First-principles data

Crystal; Space group; Case; Method; Remark; Result
LiAlP2S6; C2/c, no. 15; for T = 600 K; r²SCAN+rVV10; -; "upper cut-off frequency enclosing 50% of the integrated spectral thermal conductivity κ(ω) 54 cm-1; upper cut-off frequency enclosing 90% of the integrated spectral thermal conductivity κ(ω) 120 cm-1"
(10-11) KCd4As3 surface; R-3m, no. 166; half a layer of K termination above Cd; r²SCAN+rVV10; -; out-of-plane displacement of outer potassium atoms (positive away from the slab centre) 0.20 Å
Bi2In4S9; P-3c1, no. 165; -; r2SCAN; -; "V_zz(Bi) 3.91 ×10²¹ V/m²; EFG asymmetry parameter η at the Bi site 0.00; Bi quadrupolar coupling magnitude 39.9 MHz; highest Bi NQR frequency 6.65 MHz"
CoGaAl; P2/m, no. 10; -; r2SCAN; -; theoretical E_g 0.00 eV
BaCuSi; P4/nmm, no. 129; -; HSE12+SOC; -; electronic DOS in a window of about ±0.2 eV centered on the Fermi energy 0.387 states/eV per atom
SrBiSe2F; P4/nmm, no. 129; fluorine vacancy (V_F); r²SCAN+rVV10 with HSE06 band edges; By its imaginary polar vibration the perfect crystal would distort at 0 K, and these numbers are for the undistorted form; "charge-state transition level (+/0) referenced to the VBM 1.00 eV; donor ionization energy (+/0) 0.00 eV"
InGeAsS; R3m; -; r2SCAN; -; magnetic moment 0.00 μB/atom
Sc2Rh5GeB2; P4/mbm, no. 127; valence-band holes; HSE06 + spin-orbit coupling; -; "Seebeck coefficient α for a doping density of 1e+18/cm³ at 900 K -28 μV/K; Seebeck coefficient α for a doping density of 1e+19/cm³ at 900 K -28 μV/K; Seebeck coefficient α for a doping density of 1e+20/cm³ at 900 K -28 μV/K; Seebeck coefficient α for a doping density of 1e+21/cm³ at 900 K -26 μV/K"